Formula & Space group & Theory & Result \\
\hline
In₂S₂Te & R3m & rVV10 & unit cell volume (hexagonal axes) 391.6 Å³; number of formula units Z 3 \\
LuAg₂O₄ & I4₁/a & PBEsol & unit cell volume 336.8 Å³; number of formula units Z 4 \\
NbW & Pmm2 & PBEsol & unit cell volume 134.7 Å³; number of formula units Z 4 \\
TiNbC₂ & P4/mmm & LDA & unit cell volume 41.43 Å³; number of formula units Z 1 \\
Ti₃C₂Ge MAX phase & - & PET-OMat-S (machine-learned potential) & unit cell volume 148.9 Å³; number of formula units Z 2; volume per atom 12.41 Å³ \\
MgHg3ZnTe5 & R3m & LDA & unit cell volume (hexagonal axes) 972.7 Å³; number of atoms in the cell 30 \\
CoCuIn & P3m1 & MACE-MPA-0 (machine-learned potential) & unit cell volume 86.35 Å³; number of formula units Z 2 \\
c-boron monoarsenide & - & LDA & unit cell volume (Z = 4) 106.4 Å³; volume per atom 13.30 Å³ \\
PdNiSn₂ & Pmn2₁ & LDA & unit cell volume 137.5 Å³; number of formula units Z 2; volume per atom 17.19 Å³ \\
titanium niobate & P1 & r²SCAN & unit cell volume (60 atoms) 801.0 Å³ \\
dysprosium orthoaluminate perovskite & - & r²SCAN+rVV10 & unit cell volume 201.4 Å³; number of atoms in the cell 20 \\
Si2CN4 & Aea2 & PET-OMat-S (machine-learned potential) & unit cell volume 379.0 Å³; number of formula units Z 4 \\
TiSiO4 & Pmc21 & PBE & unit cell volume (12 atoms) 234.1 Å³; volume per atom 19.51 Å³ \\
LiIrSe₂ & Pnma & r²SCAN & unit cell volume (16 atoms) 279.5 Å³ \\
Li₂ZnGeTe₄ & I-42m & PBEsol & unit cell volume 458.8 Å³; number of formula units Z 2; volume per atom 28.68 Å³ \\
Er₃B₅O₁₂ & Pmna & r²SCAN & unit cell volume 731.2 Å³; number of atoms in the cell 80 \\
β-stannous sulfide & - & vdW-DF-cx & unit cell volume (8 atoms) 186.7 Å³; volume per atom 23.34 Å³ \\
BaAuO2 & C2/m & r²SCAN & unit cell volume (16 atoms) 288.9 Å³ \\
H₄MgCdO₄ & C2/m & SevenNet-0+D3(BJ) (machine-learned potential) & unit cell volume (20 atoms) 181.0 Å³ \\
tetragonal gamma-lithium aluminium oxide & - & r²SCAN+rVV10 & unit cell volume 164.8 Å³; number of atoms in the cell 16 \\
Rb₃K₂TlCl₆ & C2/m & r²SCAN+rVV10 & unit cell volume (24 atoms) 790.8 Å³ \\
IrPtGeSi & Pm & r²SCAN & unit cell volume 122.1 Å³; number of atoms in the cell 8 \\
Ti₄MoCo & Cmmm & PBEsol & unit cell volume (Z = 2) 176.8 Å³; volume per atom 14.73 Å³ \\
Sc₃Pt₃BeSi₂ & P-62m & r²SCAN & unit cell volume (9 atoms) 140.8 Å³ \\